First-principles data

At the DFT (LDA) level, ilmenite-type MnZnO₃ shows a maximum local spin moment of 2.912 μ_B.
According to DFT (r2SCAN), monoclinic TiScNa₂O₄ (P2/m) (+2.4% biaxial strain in (001), no Poisson relaxation) has a maximum local spin moment of 0.844 μ_B, an elastic strain energy of 0.063 meV atom⁻¹ and an average in-plane stress (tensile positive) of 5.687 GPa.
At the r²SCAN+rVV10 level, MnMoO4 (C2/c) (remark: not the ground state) shows a maximum local spin moment of 4.446 μ_B.
According to LDA+U, trigonal Fe₂ZrBa₃O₉ (P3̄m1) (remark: doubtful: the moment doesn't fit the electron count, so bands are partly filled on this k-mesh) has a maximum local spin moment of 3.881 μ_B.
At the hybrid DFT (HSE06) level, hexagonal InVO₃ (P6₃/mmc) shows a maximum local spin moment of 1.921 μ_B.
According to DFT (r2SCAN), orthorhombic CrMg₂AsO₆ (Cmcm) has a maximum local spin moment of 2.870 μ_B.
At the DFT (LDA) level, tetragonal Ir₂MnTa (P4/mmm) (magnetic moments in a 120° spiral) shows a maximum local spin moment of 1.736 μ_B.
According to OFR2, MnSiO3 (R-3) (+1.6% biaxial strain in the (0001) plane, other dimensions held) has a maximum local spin moment of 4.435 μ_B.
According to hybrid DFT (HSE06), V2CrS4Se2 (P3m1) (+0.75% biaxial strain in the (0001) plane) (remark: doubtful: the run may have ended in a false, metastable or unconverged electronic or spin state) has a maximum local spin moment of 1.119 μ_B.
According to DFT (r2SCAN), cubic double perovskite NbGdBa₂O₆ has a maximum local spin moment of 6.739 μ_B.
According to vdW-DF-C09, BaRhSbO6 (P-31c) has a maximum local spin moment of 0.967 μ_B.
According to r²SCAN+rVV10, triclinic Al₂MnS₂Se₂ (P1) has a maximum local spin moment of 4.365 μ_B.
According to DFT (r2SCAN), orthorhombic Mn₂CaO₅ (Pmmn) (uniaxial [001] strain of +1%) has a maximum local spin moment of 2.689 μ_B, an elastic strain energy of 0.238 meV atom⁻¹ and a uniaxial stress (tension positive) of 1.038 GPa.
At the SCAN level, monoclinic VHfSi₂O₇ (C2) shows a maximum local spin moment of 2.642 μ_B.
At the r²SCAN+rVV10 level, tetragonal AlCrF₆ (P4/mmm) (ordered P4/mmm structure with 67% unlike-atom pairs) shows a maximum local spin moment of 2.500 μ_B and a ΔE vs. Fm3̄m order of 10.39 meV atom⁻¹.
At the PBEsol+SOC level, monoclinic TaFeCaO₅ (C2/c) shows a maximum local spin moment of 3.799 μ_B and a max. abs. orbital moment on a single atom of 0.015 μ_B.
According to rVV10, monoclinic CuCl₃ (C2/m) (remark: not the ground state) has a maximum local spin moment of 0.713 μ_B.
According to r²SCAN+rVV10, Ac2MnNiO6 (C2/m) has a maximum local spin moment of 2.790 μ_B.
At the r²SCAN+D3(BJ)-ATM level, vesignieite (BaH₂Cu₃V₂O₁₀) (C2/m) (remark: not the ground state) shows a maximum local spin moment of 0.714 μ_B.
According to r²SCANh, rhombohedral NiO (R3̄m) (uniaxial [11̄00] strain of -1%) has a maximum local spin moment of 1.672 μ_B, an elastic strain energy of 0.756 meV atom⁻¹ and a uniaxial stress (tension positive) of -2.673 GPa. In experiments on unstrained NiO (rhombohedral, R-3m), the ordered moment is 2 μB (for Ni, neutron diffraction).
At the DFT (PBEsol) level, the (110) surface of CoVO4 (Cmcm) (13.5 Å film) shows a maximum local spin moment of 0.478 μ_B.
At the DFT (LDA) level, orthorhombic AlVF₅ (Immm) shows a maximum local spin moment of 2.183 μ_B.
According to DFT (r2SCAN), cubic GaCoFeTi (F4̄3m) (constrained to the TiFeCoAl lattice) has a maximum local spin moment of 0.001 μ_B.
At the DFT (PBEsol) level, the (010) facet of monoclinic Na₃SbCo₂O₆ (C2/m) (film 9.1 angstroms in thickness) shows a maximum local spin moment of 2.538 μ_B.
At the DFT (r2SCAN) level, monoclinic MnBaSb₂O₈ (C2/m) shows a maximum local spin moment of 2.806 μ_B.
According to r²SCAN+rVV10, triclinic CrSr₂BaF₈ (P1̄) has a maximum local spin moment of 3.266 μ_B.
At the hybrid DFT (HSE06) level, Cs2KMoBr6 (Fm-3m) (remark: doubtful: two programs disagree under PBEsol) shows a maximum local spin moment of 2.556 μ_B.
According to r²SCAN+rVV10, NiRhF6 (R-3) has a maximum local spin moment of 1.807 μ_B.
According to DFT (PBEsol), La2FeAlO6 (C2/m) has a maximum local spin moment of 3.957 μ_B.
According to hybrid DFT (HSE06), rhombohedral SmCsO₂ (R3̄m) (constrained to the RbSmO₂ lattice) has a maximum local spin moment of 4.998 μ_B.
According to r²SCAN+rVV10, hexagonal AlCrLa₃S₇ (P6₃) has a maximum local spin moment of 3.540 μ_B.
According to r²SCAN-L, orthorhombic In₂CrSbO₈ (Cmmm) (constrained to the MoIn₂SbO₈ lattice) has a maximum local spin moment of 1.216 μ_B.